{"formula": "Zr2Rh12AlGa", "sg": "I4/mmm", "xc": "r²SCAN", "unit cell volume (32 atoms) [Å³]": 464.7}
{"formula": "LaNi2Zn2 intermetallic", "sg": "No. 139", "xc": "r²SCAN", "unit cell volume [Å³]": 169.4, "number of formula units Z": 2}
{"formula": "Ba2Zn3 intermetallic", "sg": "No. 71", "xc": "r2SCAN+rVV10", "unit cell volume (10 atoms) [Å³]": 289.9}
{"formula": "C54 TiSi2", "xc": "GGA-PBE", "unit cell volume [Å³]": 340.0, "number of formula units Z": 8}
{"formula": "Ti4PbSn intermetallic", "sg": "No. 187", "xc": "LDA", "unit cell volume [Å³]": 104.9, "number of formula units Z": 1, "volume per atom [Å³]": 17.49}
{"formula": "BePb4SSe4", "sg": "No. 160", "xc": "r²SCAN", "unit cell volume (hexagonal axes, Z = 3) [Å³]": 968.5}
{"formula": "tin titanium oxide SnTiO4", "sg": "No. 164", "xc": "GGA-PBEsol", "unit cell volume [Å³]": 634.2, "number of atoms in the cell": 24}
{"formula": "Ta4AlC3 MAX phase", "xc": "AM05", "unit cell volume (16 atoms) [Å³]": 201.0}